DFT results

Task: estimate the r²SCAN result for cubic WCr<sub>2</sub> (space group Fd-3m) (remark: metallic, and in good metals electrons carry most of the heat).
Answer: bulk/shear modulus ratio 3.84, longitudinal elastic wave velocity (v<sub>l</sub>) 5.68 km/s, transverse speed of sound 2.50 km/s, average sound velocity 2.82 km/s, Debye characteristic temperature 358 K and minimum lattice thermal conductivity 1.1 W/(m·K)

Task: estimate the r²SCAN result for tetragonal Ti<sub>8</sub>NiZn<sub>3</sub> (space group P4/mmm) (remark: metallic, and in good metals electrons carry most of the heat).
Answer: bulk/shear modulus ratio 2.20, longitudinal elastic wave velocity (v<sub>l</sub>) 6.04 km/s, transverse speed of sound 3.21 km/s, average sound velocity 3.59 km/s, Debye characteristic temperature 427 K and minimum lattice thermal conductivity 1.1 W/(m·K)

Q: What does r²SCAN give for orthorhombic Tm<sub>3</sub>Rh<sub>3</sub>Ga<sub>8</sub> (space group Immm) (remark: metallic, and in good metals electrons carry most of the heat)?
A: The bulk/shear modulus ratio is 2.05, the longitudinal elastic wave velocity (v<sub>l</sub>) is 4.37 km/s, the transverse speed of sound is 2.37 km/s, the average sound velocity is 2.65 km/s, the Debye characteristic temperature is 304 K and the minimum lattice thermal conductivity is 0.75 W/(m·K).

Q: What does r²SCAN give for hexagonal BaPd<sub>6</sub>In<sub>4</sub> (space group P-6m2) (remark: metallic, and in good metals electrons carry most of the heat)?
A: The bulk/shear modulus ratio is 4.77, the longitudinal elastic wave velocity (v<sub>l</sub>) is 3.73 km/s, the transverse speed of sound is 1.51 km/s, the average sound velocity is 1.71 km/s, the Debye characteristic temperature is 187 K and the minimum lattice thermal conductivity is 0.51 W/(m·K).

Task: estimate the r²SCAN result for orthorhombic Y<sub>3</sub>RuO<sub>7</sub> (space group C222<sub>1</sub>).
Answer: bulk/shear modulus ratio 1.76, longitudinal elastic wave velocity (v<sub>l</sub>) 6.79 km/s, transverse speed of sound 3.86 km/s, average sound velocity 4.29 km/s, Debye characteristic temperature 544 K and minimum lattice thermal conductivity 1.5 W/(m·K)

Task: estimate the r²SCAN result for dolomite-type Mg<sub>0.5</sub>Cd<sub>0.5</sub>CO<sub>3</sub> (space group R-3).
Answer: bulk/shear modulus ratio 2.18, longitudinal elastic wave velocity (v<sub>l</sub>) 6.61 km/s, transverse speed of sound 3.53 km/s, average sound velocity 3.94 km/s, Debye characteristic temperature 539 K and minimum lattice thermal conductivity 1.6 W/(m·K)

Task: estimate the r²SCAN result for Zr2TiGe2 (space group P4/mbm) (remark: metallic, and in good metals electrons carry most of the heat).
Answer: bulk/shear modulus ratio 1.51, longitudinal elastic wave velocity (v<sub>l</sub>) 6.11 km/s, transverse speed of sound 3.63 km/s, average sound velocity 4.02 km/s, Debye characteristic temperature 452 K and minimum lattice thermal conductivity 1.1 W/(m·K)

Task: estimate the r2SCAN+rVV10 result for orthorhombic NaOH·H<sub>2</sub>O (space group Pbca).
Answer: bulk/shear modulus ratio 2.07, longitudinal elastic wave velocity (v<sub>l</sub>) 5.09 km/s, transverse speed of sound 2.76 km/s, average sound velocity 3.08 km/s, Debye characteristic temperature 449 K and minimum lattice thermal conductivity 1.4 W/(m·K)

Task: estimate the r²SCAN result for TbNiIn (space group P-62m) (remark: metallic, and in good metals electrons carry most of the heat).
Answer: bulk/shear modulus ratio 3.45, longitudinal elastic wave velocity (v<sub>l</sub>) 3.74 km/s, transverse speed of sound 1.71 km/s, average sound velocity 1.93 km/s, Debye characteristic temperature 212 K and minimum lattice thermal conductivity 0.54 W/(m·K)

Q: What does r²SCAN give for orthorhombic Ca<sub>2</sub>MgAsP (space group Cmc2<sub>1</sub>)?
A: The bulk/shear modulus ratio is 1.50, the longitudinal elastic wave velocity (v<sub>l</sub>) is 5.80 km/s, the transverse speed of sound is 3.44 km/s, the average sound velocity is 3.81 km/s, the Debye characteristic temperature is 391 K and the minimum lattice thermal conductivity is 0.84 W/(m·K).

Q: What does r²SCAN give for La4RhPd3 (space group Pmm2) (remark: metallic, and in good metals electrons carry most of the heat)?
A: The bulk/shear modulus ratio is 3.83, the longitudinal elastic wave velocity (v<sub>l</sub>) is 3.49 km/s, the transverse speed of sound is 1.54 km/s, the average sound velocity is 1.73 km/s, the Debye characteristic temperature is 176 K and the minimum lattice thermal conductivity is 0.43 W/(m·K).

Q: What does r²SCAN give for tetragonal MgGa<sub>2</sub>Sn (space group P4/mmm) (remark: metallic, and in good metals electrons carry most of the heat)?
A: The bulk/shear modulus ratio is 5.92, the longitudinal elastic wave velocity (v<sub>l</sub>) is 3.41 km/s, the transverse speed of sound is 1.27 km/s, the average sound velocity is 1.44 km/s, the Debye characteristic temperature is 156 K and the minimum lattice thermal conductivity is 0.44 W/(m·K).

Task: estimate the r²SCAN result for RbLi₂F₃ (space group I4/mmm).
Answer: bulk/shear modulus ratio 2.23, longitudinal elastic wave velocity (v<sub>l</sub>) 4.84 km/s, transverse speed of sound 2.56 km/s, average sound velocity 2.86 km/s, Debye characteristic temperature 371 K and minimum lattice thermal conductivity 1.0 W/(m·K)

Task: estimate the r²SCAN result for La2Pt4ZnSi3 (space group P-4m2) (remark: metallic, and in good metals electrons carry most of the heat).
Answer: bulk/shear modulus ratio 3.77, longitudinal elastic wave velocity (v<sub>l</sub>) 4.28 km/s, transverse speed of sound 1.89 km/s, average sound velocity 2.14 km/s, Debye characteristic temperature 241 K and minimum lattice thermal conductivity 0.64 W/(m·K)

Q: What does r²SCAN give for cubic rubidium auride (RbAu) (space group Pm-3m)?
A: The bulk/shear modulus ratio is 1.75, the longitudinal elastic wave velocity (v<sub>l</sub>) is 2.04 km/s, the transverse speed of sound is 1.16 km/s, the average sound velocity is 1.29 km/s, the Debye characteristic temperature is 118 K and the minimum lattice thermal conductivity is 0.23 W/(m·K).

Q: What does r2SCAN+rVV10 give for tetragonal C<sub>6</sub>H<sub>2</sub>Ag<sub>2</sub>N<sub>2</sub>O<sub>4</sub> (space group P4<sub>3</sub>)?
A: The bulk/shear modulus ratio is 2.78, the longitudinal elastic wave velocity (v<sub>l</sub>) is 3.84 km/s, the transverse speed of sound is 1.90 km/s, the average sound velocity is 2.13 km/s, the Debye characteristic temperature is 290 K and the minimum lattice thermal conductivity is 0.89 W/(m·K).

Task: estimate the r²SCAN result for hexagonal CeNiGe (space group P6<sub>3</sub>/mmc).
Answer: bulk/shear modulus ratio 2.53, longitudinal elastic wave velocity (v<sub>l</sub>) 4.33 km/s, transverse speed of sound 2.20 km/s, average sound velocity 2.47 km/s, Debye characteristic temperature 275 K and minimum lattice thermal conductivity 0.68 W/(m·K)

Q: What does r²SCAN give for tetragonal LaPd<sub>2</sub>P<sub>2</sub> (space group P4/nmm) (remark: metallic, and in good metals electrons carry most of the heat)?
A: The bulk/shear modulus ratio is 2.51, the longitudinal elastic wave velocity (v<sub>l</sub>) is 5.13 km/s, the transverse speed of sound is 2.62 km/s, the average sound velocity is 2.94 km/s, the Debye characteristic temperature is 333 K and the minimum lattice thermal conductivity is 0.84 W/(m·K).

Task: estimate the r2SCAN+U result for rhombohedral BaCr<sub>3</sub>(BO<sub>3</sub>)<sub>4</sub> (space group R32) (remark: metallic, and in good metals electrons carry most of the heat).
Answer: bulk/shear modulus ratio 2.31, longitudinal elastic wave velocity (v<sub>l</sub>) 7.82 km/s, transverse speed of sound 4.10 km/s, average sound velocity 4.58 km/s, Debye characteristic temperature 629 K and minimum lattice thermal conductivity 1.9 W/(m·K)

Task: estimate the r²SCAN result for triclinic SrZn(OH)<sub>4</sub>·H<sub>2</sub>O (space group P-1).
Answer: bulk/shear modulus ratio 2.98, longitudinal elastic wave velocity (v<sub>l</sub>) 4.29 km/s, transverse speed of sound 2.07 km/s, average sound velocity 2.32 km/s, Debye characteristic temperature 321 K and minimum lattice thermal conductivity 1.0 W/(m·K)

Q: What does r²SCAN give for Al(TeO3)F (space group P21/c)?
A: The bulk/shear modulus ratio is 1.52, the longitudinal elastic wave velocity (v<sub>l</sub>) is 5.78 km/s, the transverse speed of sound is 3.42 km/s, the average sound velocity is 3.79 km/s, the Debye characteristic temperature is 491 K and the minimum lattice thermal conductivity is 1.3 W/(m·K).

Task: estimate the r²SCAN result for orthorhombic La<sub>3</sub>Mg<sub>4</sub>Ni<sub>4</sub> (space group Immm) (remark: metallic, and in good metals electrons carry most of the heat).
Answer: bulk/shear modulus ratio 3.45, longitudinal elastic wave velocity (v<sub>l</sub>) 3.91 km/s, transverse speed of sound 1.79 km/s, average sound velocity 2.02 km/s, Debye characteristic temperature 218 K and minimum lattice thermal conductivity 0.55 W/(m·K)

Task: estimate the r²SCAN result for trigonal PdTiTeO<sub>6</sub> (space group P-31c).
Answer: bulk/shear modulus ratio 2.22, longitudinal elastic wave velocity (v<sub>l</sub>) 6.15 km/s, transverse speed of sound 3.26 km/s, average sound velocity 3.65 km/s, Debye characteristic temperature 478 K and minimum lattice thermal conductivity 1.4 W/(m·K)

Q: What does r²SCAN give for orthorhombic La<sub>2</sub>RhAu (space group Amm2) (remark: metallic, and in good metals electrons carry most of the heat)?
A: The bulk/shear modulus ratio is 3.45, the longitudinal elastic wave velocity (v<sub>l</sub>) is 3.27 km/s, the transverse speed of sound is 1.50 km/s, the average sound velocity is 1.69 km/s, the Debye characteristic temperature is 170 K and the minimum lattice thermal conductivity is 0.40 W/(m·K).

Task: estimate the r2SCAN+rVV10 result for tetragonal BaCaAsF (space group P4/nmm).
Answer: bulk/shear modulus ratio 2.25, longitudinal elastic wave velocity (v<sub>l</sub>) 3.81 km/s, transverse speed of sound 2.01 km/s, average sound velocity 2.25 km/s, Debye characteristic temperature 226 K and minimum lattice thermal conductivity 0.49 W/(m·K)

Q: What does r²SCAN give for pyrite-type platinum(IV) oxide?
A: The bulk/shear modulus ratio is 1.96, the longitudinal elastic wave velocity (v<sub>l</sub>) is 6.19 km/s, the transverse speed of sound is 3.41 km/s, the average sound velocity is 3.80 km/s, the Debye characteristic temperature is 527 K and the minimum lattice thermal conductivity is 1.6 W/(m·K).

Q: What does r²SCAN give for trigonal Sr<sub>2</sub>IrIn<sub>6</sub> (space group P-3m1) (remark: metallic, and in good metals electrons carry most of the heat)?
A: The bulk/shear modulus ratio is 2.69, the longitudinal elastic wave velocity (v<sub>l</sub>) is 3.18 km/s, the transverse speed of sound is 1.59 km/s, the average sound velocity is 1.78 km/s, the Debye characteristic temperature is 179 K and the minimum lattice thermal conductivity is 0.40 W/(m·K).

Q: What does r²SCAN give for o-MgB<sub>12</sub>C<sub>2</sub>?
A: The bulk/shear modulus ratio is 1.03, the longitudinal elastic wave velocity (v<sub>l</sub>) is 14.0 km/s, the transverse speed of sound is 9.13 km/s, the average sound velocity is 10.0 km/s, the Debye characteristic temperature is 1540 K and the minimum lattice thermal conductivity is 4.8 W/(m·K).

Q: What does r²SCAN give for BaCrN3 (space group P21/m) (remark: metallic, and in good metals electrons carry most of the heat)?
A: The bulk/shear modulus ratio is 1.87, the longitudinal elastic wave velocity (v<sub>l</sub>) is 5.43 km/s, the transverse speed of sound is 3.03 km/s, the average sound velocity is 3.37 km/s, the Debye characteristic temperature is 407 K and the minimum lattice thermal conductivity is 1.1 W/(m·K).

Q: What does r2SCAN+rVV10 give for Ba7LaRh3 (space group R3m) (remark: metallic, and in good metals electrons carry most of the heat)?
A: The bulk/shear modulus ratio is 2.02, the longitudinal elastic wave velocity (v<sub>l</sub>) is 2.17 km/s, the transverse speed of sound is 1.18 km/s, the average sound velocity is 1.32 km/s, the Debye characteristic temperature is 111 K and the minimum lattice thermal conductivity is 0.20 W/(m·K).

Q: What does r2SCAN+rVV10 give for monoclinic NaMgPSO<sub>3</sub>·9H<sub>2</sub>O (space group P2<sub>1</sub>)?
A: The bulk/shear modulus ratio is 3.06, the longitudinal elastic wave velocity (v<sub>l</sub>) is 5.41 km/s, the transverse speed of sound is 2.58 km/s, the average sound velocity is 2.91 km/s, the Debye characteristic temperature is 416 K and the minimum lattice thermal conductivity is 1.4 W/(m·K).

Task: estimate the r2SCAN+U result for FeSbO4 (space group I-4m2).
Answer: bulk/shear modulus ratio 2.47, longitudinal elastic wave velocity (v<sub>l</sub>) 6.88 km/s, transverse speed of sound 3.52 km/s, average sound velocity 3.95 km/s, Debye characteristic temperature 508 K and minimum lattice thermal conductivity 1.4 W/(m·K)